formula, symmetry, theory, calculated bandgap energy [eV]
monoclinic Cs1 F5 I2 Zr1, P2/m, HSE06, 2.5
hexagonal Ba1 Na2, P6_222, r²SCAN, 0.0